r²SCAN+rVV10 gives Ga₂GeSe (I4̄2d) a K0 of 62 GPa.
r2SCAN meta-GGA gives NiY₂Ca (P4/mmm) (remark: metallic, and in good metals electrons carry most of the heat) a bulk modulus divided by modulus of rigidity of 2.13, a P-wave velocity VP of 4.13 km s⁻¹, a transverse sound velocity of 2.22 km s⁻¹, an average elastic wave velocity vm of 2.48 km s⁻¹, a Debye temperature (ΘD) of 243 K and an amorphous limit of the lattice thermal conductivity of 0.52 W/mK.
r2SCAN meta-GGA gives Na3SeF (Pm-3m) a Se 4p PDOS per atom integrated over occupied states of 5.3, a centre of gravity of the occupied Se 4p states with respect to the top of the valence band of -0.81 eV, a F 2p PDOS per atom integrated over occupied states of 5.8 and a centre of gravity of the occupied F 2p states with respect to the top of the valence band of -4.97 eV.
r2SCAN meta-GGA predicts that CuPd₄Sc (C2/m) has an imaginary dielectric function ε2 (interband only) at 0.5 eV of 45, an imaginary dielectric function ε2 (interband only) at 0.75 eV of 30, an imaginary dielectric function ε2 (interband only) at 1 eV of 29, an imaginary dielectric function ε2 (interband only) at 1.25 eV of 26, an imaginary dielectric function ε2 (interband only) at 1.5 eV of 24 and an imaginary dielectric function ε2 (interband only) at 2 eV of 25.
r²SCAN+rVV10 gives CoV2S6 (C2/m) a Co 3d PDOS per atom integrated over occupied states of 7.6, a mean energy of the filled cobalt 3d states measured from the Fermi level of -2.13 eV, a V 3d PDOS per atom integrated over occupied states of 3.8, a mean energy of the filled vanadium 3d states measured from the Fermi level of -2.55 eV, a S 3p PDOS per atom integrated over occupied states of 4.4 and a mean energy of the filled sulfur 3p states measured from the Fermi level of -3.28 eV.
r²SCAN+U and HSE06 gives TiNdO₃ (Pnma) a highest polar LO phonon frequency of 681 cm^-1.
r²SCAN+rVV10 with HSE06 band edges gives the interface between Zr(0001) and SrHfO₃(001) (orthorhombic perovskite type) a Schottky barrier height for electrons of 0.70 eV.
DD-RSH-CAM predicts that interstitial Ti in 4H-SiC (P63mc) has a ZPL energy for hole capture by the +1 charge state of 2.08 eV, a structural relaxation energy after a defect of charge +1 captures a hole of 0.33 eV, a mean energy of the phonons coupled to hole capture by a centre of charge +1 of 92 meV and an emission maximum assuming radiative hole capture by a center of charge +1 of 1.75 eV.
r2SCAN meta-GGA predicts that Sn₄Co₆B (P6₃/mmc) has an E_form of 0.02 eV atom⁻¹.
r²SCAN+rVV10 predicts that Sn4SbSe3 (I4/mmm) has an antimony electric field gradient (Vzz) of -13.2 ×10²¹ V/m², a (Vxx − Vyy)/Vzz at the Sb site of 0.00, a magnitude of the Sb quadrupole coupling constant of 174 MHz and a highest nuclear quadrupole resonance frequency of antimony of 52.1 MHz.
r2SCAN meta-GGA gives Sn₂AlSr (P2₁/m) a magnitude of the Al quadrupole coupling constant of 4.70 MHz and a highest nuclear quadrupole resonance frequency of aluminum of 1.33 MHz.
r²SCAN+rVV10 gives GeS₂ (P4₂/nmc) (T/K = 300) a v_median of heat carriers along the axis of largest κ of 3.5 km s⁻¹ and a median relaxation time τ of the heat carriers in the direction of maximum thermal conductivity of 13 ps.
WC gives Ba2TiPdO6 (Fm-3m) (on the lattice of Ba2ZrPdO6) a calculated E_gap of 0.37 eV.
DFT-LDA gives InNi₆Sb (P6̄m2) (remark: doubtful: it includes the strain energy of another functional's geometry) an E_form of -0.16 eV atom⁻¹.
HSE12s predicts that Sn substituting for Mg (site 2 of 3) in Mg5Sb (Cmmm) (1 in 30) has an average DOS within approximately ±0.4 eV of the Fermi level of 0.366 states/eV per atom.
HISS predicts that Hf3MnPd12 (P4/mmm) has a calculated E_gap of 0.00 eV.
r2SCAN meta-GGA gives Ga₇Pt₄Y₃ (C2/m) a mean atoms-in-molecules (AIM) charge on Y of 1.77 e, a mean atoms-in-molecules (AIM) charge on Pt of -1.62 e and a mean atoms-in-molecules (AIM) charge on Ga of 0.16 e.
r²SCAN+rVV10 gives C₄H₃ClO₄ (P2₁/c) a C 2p PDOS per atom integrated over occupied states of 2.3, a centre of gravity of the occupied C 2p states with respect to the top of the valence band of -5.16 eV, a H 1s PDOS per atom integrated over occupied states of 0.5, a centre of gravity of the occupied H 1s states with respect to the top of the valence band of -6.91 eV, an O 2p PDOS per atom integrated over occupied states of 4.7 and a centre of gravity of the occupied O 2p states with respect to the top of the valence band of -3.63 eV.
r2SCAN meta-GGA predicts that Pt₂Pd₆Zr (P4₂/mnm) has an imaginary dielectric function ε2 (interband only) at 0.5 eV of 83, an imaginary dielectric function ε2 (interband only) at 0.75 eV of 57, an imaginary dielectric function ε2 (interband only) at 1 eV of 39, an imaginary dielectric function ε2 (interband only) at 1.25 eV of 35, an imaginary dielectric function ε2 (interband only) at 1.5 eV of 27 and an imaginary dielectric function ε2 (interband only) at 2 eV of 22.
HSE06+D3 gives CdPo (F4̄3m) a net spin moment of 0.00 μ_B/atom.
r²SCAN+rVV10 predicts that MnSbTe₃ (Pnma) has a mean atoms-in-molecules (AIM) charge on Mn of 0.94 e, a mean atoms-in-molecules (AIM) charge on Sb of 0.58 e and a mean atoms-in-molecules (AIM) charge on Te of -0.51 e.
r²SCAN+rVV10 gives amorphous Y-doped Al₂O₃ (20 cation % Y) (remark: a learned potential made the glass; this method failed its lab check; its conductivities tend to be low) a thermal conductivity (Allen-Feldman, 100 K) of 0.498 W/mK, a thermal conductivity (Allen-Feldman, 150 K) of 0.760 W/mK, a thermal conductivity (Allen-Feldman, 200 K) of 0.958 W/mK, a thermal conductivity (Allen-Feldman, 250 K) of 1.10 W/mK, a thermal conductivity (Allen-Feldman, 400 K) of 1.35 W/mK and a thermal conductivity (Allen-Feldman, 500 K) of 1.43 W/mK.
r²SCAN + spin-orbit coupling gives Ga₂PbI₂Br₂ (C2/m) a hole-band spin splitting of 0.00 meV, a spin-splitting coefficient αVB of 0.00 eV Å, a spin-orbit-induced spin splitting in the conduction band of 0.00 meV and a coefficient α of the linear-in-k spin splitting in the conduction band of 0.00 eV Å.
r²SCAN+U gives Rb2Pu3VO12 (C2/m) a rubidium electric field gradient (Vzz) of -0.70 ×10²¹ V/m², a (Vxx − Vyy)/Vzz at the Rb site of 0.62, a magnitude of the Rb quadrupole coupling constant of 2.26 MHz, a highest nuclear quadrupole resonance frequency of rubidium of 1.20 MHz, a vanadium electric field gradient (Vzz) of 14.8 ×10²¹ V/m² and a (Vxx − Vyy)/Vzz at the V site of 0.07.
r2SCAN meta-GGA gives Zn₇Cu₂La₃ (R3̄m) a density of states at the Fermi level of 0.58 per eV per atom.
r²SCAN+U gives TiNiF₆ (R3̄) a volume per atom of 12.6 A^3/atom.
r²SCAN+rVV10 gives AgCuBr4 (C2/c) an electron effective mass along a of 0.43 m₀ and a conduction-band effective mass along b of 2.1 m₀.
vdW-DF predicts that AuLaSrS₃ (Cmcm) (in the SrYAuS₃ lattice) has a calculated E_gap of 1.83 eV.
r²SCAN + spin-orbit coupling gives holes in the valence band of Cu₃AsO₄ (P4̄3m) (remark: The undoped crystal's own electrons and holes change the coefficient by 10 μV/K or more up to 10²¹ per cm³ at 300 K, up to 10²¹ at 600 K and up to 10²¹ at 900 K, and the second set's often at heavier doping and lower temperature too. Those values, of which some even have their sign reversed, hang on the overlap, and on giving electrons and holes the same relaxation time. r2SCAN can close a real gap. HSE06 gives these bands a gap of 0.36 eV) a thermoelectric power at room temperature and a carrier density of 1e+18 cm⁻³ of 7 μV/K, a thermoelectric power at room temperature and a carrier density of 1e+19 cm⁻³ of 7 μV/K, a thermoelectric power at room temperature and a carrier density of 1e+20 cm⁻³ of 8 μV/K and a thermoelectric power at room temperature and a carrier density of 1e+21 cm⁻³ of 13 μV/K.
r²SCAN+U predicts that MgFeV(P2O7)2 (P1) has a distance to the convex hull of 37 meV/atom and a crystallographic density Dx of 3.17 g/cc.
r2SCAN meta-GGA predicts that Nb₃TiC₂P₂ (P3m1) has a frequency of the lowest Γ-point optical mode (negative values denote imaginary frequencies) of 130.7 cm^-1.
r2SCAN meta-GGA gives a (111̄)-oriented PbO surface (C2/c) a surface energy of 0.15 J/m^2.